{"compound": "Dy2O2Te", "space_group": "I4/mmm", "method": "GGA-PBE", "remark": "doubtful: the run may have ended in a false, metastable or unconverged electronic or spin state; other calculations of this phase find no net moment", "magnetic moment per formula unit [μB]": 9.89}
{"compound": "Hf3Ir5B2", "space_group": "No. 127", "method": "GGA-PBEsol", "magnetic moment per formula unit [μB]": 0.00}
{"compound": "KPdRhF6", "space_group": "No. 146", "method": "r2SCAN meta-GGA", "magnetic moment per formula unit [μB]": 2.00}
{"compound": "Ca2Y2HfCO2N2", "space_group": "No. 139", "method": "r2SCAN meta-GGA", "magnetic moment per formula unit [μB]": 0.00}